Simulation summary

[r2SCAN with HSE06 band edges] hexagonal SrCuAs (strontium copper arsenide) (P63/mmc), Se atom occupying an As lattice site (Se_As), in the growth environment that most promotes this defect: E_form (EF at midgap) = 1.74 eV
[DFT (r2SCAN)] hexagonal Ta4GaC3 (tantalum gallium carbide) (P63/mmc): shear elastic modulus = 158.2 GPa, Young's modulus (Y) = 393 GPa
[DFT (r2SCAN)] monoclinic Rb6Si2O7 (P21/c): vibrational free energy F_vib at T = 50 K = 56 meV per atom, vibrational free energy F_vib at T = 100 K = 52 meV per atom, vibrational free energy F_vib at T = 200 K = 34 meV per atom, vibrational free energy F_vib at T = 298 K = 7 meV per atom, vibrational free energy F_vib at T = 600 K = -112 meV per atom, vibrational free energy F_vib at T = 1000 K = -325 meV per atom
[DFT (r2SCAN)] monoclinic Fe3Ge4 (iron germanide) (C2/m), (20-1) surface, Ge termination above Ge and Fe: local magnetic moment of the topmost Fe atoms = 2.61 μ_B
[r2SCAN+rVV10] Pm-3m HfIr3(111) on P63/mmc InGaO3(0001) (remark: this method failed a lab check: work of separation): W_sep = 2.66 J/m2
[hybrid DFT (HSE06)] finnemanite (Pb5As3O9Cl), inner-shell 2p3/2 electrons of Cl atoms: electron binding energy with the valence band edge Ev taken as zero = 195.95 eV
[r2SCAN+SOC] AgCoS2 (R-3m), electrons (remark: The undoped crystal's own electrons and holes change the coefficient by 10 μV/K or more up to 10¹⁸ per cm³ at 600 K and up to 10¹⁹ at 900 K, and the second set's often at heavier doping and lower temperature too. Those values hang on the gap, and on giving electrons and holes the same relaxation time. r2SCAN usually makes a gap too narrow. HSE06 gives these bands a gap of 1.23 eV): peak thermoelectric power factor per relaxation time at 300 K = 18 ×10¹⁰ W/(m K² s), peak thermoelectric power factor per relaxation time at 600 K = 64 ×10¹⁰ W/(m K² s), peak thermoelectric power factor per relaxation time at 900 K = 120 ×10¹⁰ W/(m K² s)
[OFR2] α-nickel(II) sulfide (P63/mmc): K0 = 149 GPa; vs experiment: bulk modulus 156 GPa (NiAs type, diamond-anvil powder XRD)
[DFT (r2SCAN)] orthorhombic La2BiO2 (lanthanum bismuth oxide) (Cmcm): ρ_calc = 7.27 g/cm3, energy above the lowest-energy combination of other phases = -105 meV per atom, cohesive energy Ec = 6.09 eV/atom
[r2SCAN+rVV10] Ba2AuSb3 (Fmmm): average Bader charge of Ba = 1.33 e, average Bader charge of Au = -0.87 e, average Bader charge of Sb = -0.60 e
[DFT (r2SCAN)] BiCuS (P1), at 300 K: frequency ω at which the normalized cumulative κL reaches 50% = 36 1/cm, frequency ω at which the normalized cumulative κL reaches 90% = 141 1/cm
[r2SCAN+rVV10] monoclinic Cd2Sn2AsP3 (C2): dν/dP of the highest-wavenumber mode = 7.0 cm-1/GPa, mode Grüneisen parameter γ of the highest optical phonon = 1.34, minimum mode Grüneisen parameter γ_min (ω ≥ 50 cm-1) = -2.2, bulk modulus B = 65 GPa
[mBEEF] tetragonal Nb2Ru2Au intermetallic (P4/mbm): DOS near EF (about ±0.4 eV) = 0.592 states/eV per atom
[DFT (r2SCAN)] cubic MoFe4Ir intermetallic (F-43m): average Bader charge of Mo = 0.71 e, average Bader charge of Fe = 0.08 e, average Bader charge of Ir = -1.04 e
[revTPSS] cubic Ca2PdCu intermetallic (Fm-3m): average volume per atom = 22 Å³/atom
[DFT (r2SCAN)] hexagonal BaIr3Sn2 intermetallic (P6/mmm): L* value = 82, colour parameter a* = -1, yellowness (b*) = 15, chroma C* = 15
[DD-PBE0] SrAg2SeTe (P3m1), -3% biaxial strain in the (10-10) plane: computed band-gap energy = 1.1 eV
[r2SCAN, without spin-orbit coupling, over all directions] Ca3Be3Te2O12 (Ia-3d): average electron effective mass = 0.77 m0
[r2SCAN+rVV10] monoclinic C12H10N4O2 (C2/c): E_form = -0.1 eV/atom
[DFT (r2SCAN)] orthorhombic V3GeN (001) surface (Cmcm), V termination above N: work function φ = 3.9 eV
[hybrid DFT (HSE06)] rhombohedral BaSb2As2O11 (R-3m): average volume per atom = 15 Å³/atom
[r2SCAN+rVV10] monolayer WSe2 on Zn(0001): work per unit area to rigidly separate the interface = 0.417 J/m2, interlayer spacing at the contact = 3.30 Å, work function Φ of the contact = 4.29 eV, shift of the vacuum level caused by the 2D overlayer = -0.0303 eV
[DFT (r2SCAN)] monoclinic Ag2CuF4 (silver copper fluoride) (C2/m): K0 = 69 GPa
[r2SCAN+rVV10] amorphous B44Ge36Si20 oxide (remark: a learned potential made the glass): density d = 2.68 g/cm3
[r2SCAN+rVV10] C28H28CuN14 (P-1): elastic constant C44 = 4.9 GPa, elastic constant C55 = 10.3 GPa, elastic constant C66 = 7.9 GPa, elastic constant C14 = -0.4 GPa, elastic constant C15 = -2.2 GPa, elastic constant C16 = -1.9 GPa
[DFT (r2SCAN)] triclinic Y13Co2 intermetallic (P-1): net spin moment = 0.0 μB per atom
[DFT (r2SCAN)] YZr3N4 (Pm-3m): E_form = -1.9 eV/atom
[DFT (r2SCAN)] orthorhombic KCO2H (010) surface (Cmcm), 10.2 Å slab: surface energy = 0.3 J/m2
[r2SCAN+rVV10] tetragonal barium sulfate (BaSO4) (P4/nmm): ρ_calc = 4.58 g/cm3, energy above the lowest-energy combination of other phases = 133 meV per atom, cohesive energy Ec = 5.16 eV/atom; vs experiment: BaSO4 (Pnma): density 4.47 g/cm³ (298 K), cohesive energy 2929 kJ/mol, or 5.06 eV per atom (298 K, enthalpy of atomisation at 298.15 K)
[DFT (r2SCAN)] mu-Ta7Fe6: compressive thermal stress along a per unit temperature rise in a fixed cell at 300 K = 4.0 MPa/K, compressive thermal stress along b per unit temperature rise in a fixed cell at 300 K = 4.0 MPa/K, thermal pressure coefficient along the c axis at 300 K = 2.9 MPa/K
[PBEsol+SOC] tetragonal Pd5HgAs (palladium mercury arsenide) (P4/mmm): electron–phonon coupling constant λ = 0.19, relative contribution of the three lowest phonon branches to λ = 27 %, Tc = 0.00 K, anisotropic superconducting transition temperature = 0.00 K, renormalized Sommerfeld coefficient γ0(1 + λep) = 7.2 mJ/(K² mol of formula units), N_↑(EF) + N_↓(EF) = 0.37 per eV per atom
[DFT (r2SCAN)] tetragonal TaMoIr2 intermetallic (P4/mmm), recoil-free γ-ray resonance absorption by iridium-193: δ(Ir) relative to metallic Ir = 0.95 mm/s